{"compound": "F-43m CdSe(100) on F-43m CdS(100), fit 2", "method": "r2SCAN+rVV10 with HSE06 band edges", "valence band step from the substrate to the film [eV]": 0.568, "conduction band step from the substrate to the film [eV]": -0.152}
{"compound": "RbHoO2 (0001)/cubic cadmium sulfide (110) heterointerface", "method": "r2SCAN+rVV10 with HSE06 band edges", "remark": "4f levels left out", "valence band step from the substrate to the film [eV]": 1.76, "conduction band step from the substrate to the film [eV]": 4.71}
{"compound": "R3m MoS2(0001) on P63mc CdSe(10-10)", "method": "r2SCAN+rVV10 with HSE06 band edges", "valence band step from the substrate to the film [eV]": 0.386, "conduction band step from the substrate to the film [eV]": 0.340}
{"compound": "germanium nitride (10-10)/lanthanum oxyfluoride (100) heterointerface", "method": "r2SCAN+rVV10 with HSE06 band edges", "valence band step from the substrate to the film [eV]": 0.71, "conduction band step from the substrate to the film [eV]": -1.86}
{"compound": "lithium fluoride (100)/cubic zinc sulfide (100) heterointerface, coincidence cell 2", "method": "r2SCAN+rVV10 with HSE06 band edges", "valence band step from the substrate to the film [eV]": -4.10, "conduction band step from the substrate to the film [eV]": 4.35}
{"compound": "calcium magnesium nitride (0001)/indium monoselenide (0001) (P-6m2) heterointerface", "method": "r2SCAN+rVV10 with HSE06 band edges", "valence band step from the substrate to the film [eV]": 0.90, "conduction band step from the substrate to the film [eV]": 3.10}
{"compound": "F-43m TiCoSb(110) on P2/c ScTaO4(110)", "method": "r2SCAN+rVV10 with HSE06 band edges", "valence band step from the substrate to the film [eV]": 3.46, "conduction band step from the substrate to the film [eV]": -0.930}
{"compound": "F-43m ZnSe(110) on Fm-3m RbBr(110)", "method": "r2SCAN+rVV10 with HSE06 band edges", "valence band step from the substrate to the film [eV]": 1.83, "conduction band step from the substrate to the film [eV]": -1.19}